At the DFT (r2SCAN) level, MgRhCuSn (F-43m) shows a unit cell volume (16 atoms) of 251.0 Å³.
According to DFT-PBEsol, tetragonal NiAg2 (I4/mmm) has a unit cell volume of 86.83 Å³, a number of atoms in the cell of 6 and a volume per atom of 14.47 Å³.
At the DFT (r2SCAN) level, orthorhombic Cs4Ag2AsP (Amm2) shows a unit cell volume (16 atoms) of 577.9 Å³ and a volume per atom of 36.12 Å³.
According to vdW-DF-C09, trigonal Sn3S5Te (P31m) (remark: doubtful: it relaxed to a cell whose proportions differ from the given one's by over 8%) has a unit cell volume of 215.7 Å³ and a number of formula units Z of 1.
At the DFT (r2SCAN) level, hexagonal InTi3N2 (P63/mmc) shows a unit cell volume (12 atoms) of 152.0 Å³ and a volume per atom of 12.67 Å³.
According to DFT-PBEsol, trigonal NaMgTeI (P3m1) has a unit cell volume (Z = 1) of 132.6 Å³.
At the DFT-PBEsol level, MnFe5Ni4 (P4mm) shows a unit cell volume (Z = 1) of 107.6 Å³ and a volume per atom of 10.76 Å³.
At the r²SCAN+U level, triclinic Mn2TiRuO6 (P-1) shows a unit cell volume of 217.8 Å³ and a number of atoms in the cell of 20.
According to DFT-PBE, ZrTiO2S2 (Cmmm) has a unit cell volume of 190.3 Å³ and a number of formula units Z of 2.
At the r²SCAN0 level, Cs2HfF6 (P-3m1) shows a unit cell volume of 175.0 Å³, a number of formula units Z of 1 and a volume per atom of 19.45 Å³.
According to vdW-DF3-opt2, tetragonal Zn2GeTe4 (I-4) has a unit cell volume (14 atoms) of 415.6 Å³.
According to DFT (r2SCAN), Ge2Si (P-3m1) has a unit cell volume of 131.0 Å³ and a number of atoms in the cell of 6.
At the DFT (r2SCAN) level, orthorhombic ThCo (Cmcm) shows a unit cell volume (Z = 4) of 163.3 Å³.
At the DFT (r2SCAN) level, trigonal GaAlPBi (P3m1) shows a unit cell volume (Z = 1) of 102.6 Å³ and a volume per atom of 25.66 Å³.
At the PET-MAD-S 1.6+D3(BJ) (machine-learned potential) level, trigonal InAlSb2 (P3m1) shows a unit cell volume of 126.4 Å³ and a number of atoms in the cell of 4.
According to r²SCAN+D3(BJ), orthorhombic PNF2 (Cmc21) has a unit cell volume (Z = 4) of 214.7 Å³.
At the PET-OMat-S (machine-learned potential) level, ScCoSi (Fmmm) shows a unit cell volume of 353.6 Å³ and a number of atoms in the cell of 24.
According to hybrid DFT (HSE06), LaCu5 (F-43m) has a unit cell volume (24 atoms) of 378.3 Å³.
At the DFT (r2SCAN) level, MoMnGaN (P-3m1) shows a unit cell volume (8 atoms) of 97.52 Å³ and a volume per atom of 12.19 Å³.
At the PET-MAD-S 1.6 (machine-learned potential) level, Cs2Na3H5 (C2/m) shows a unit cell volume (20 atoms) of 407.3 Å³ and a volume per atom of 20.36 Å³.
According to DFT (r2SCAN), monoclinic SrC2 (strontium carbide) (C2/m) has a unit cell volume of 232.9 Å³ and a number of formula units Z of 4.
At the DFT (r2SCAN) level, rhombohedral K3Cu3Sb2 (R-3m) shows a unit cell volume (hexagonal axes) of 675.6 Å³ and a number of atoms in the cell of 24.
At the DFT (r2SCAN) level, monoclinic Y3In5S12 (P2/c) shows a unit cell volume of 2197 Å³ and a number of atoms in the cell of 80.
At the hybrid DFT (HSE06) level, HgCr2O4 (I41/amd) shows a unit cell volume of 325.2 Å³ and a number of atoms in the cell of 28.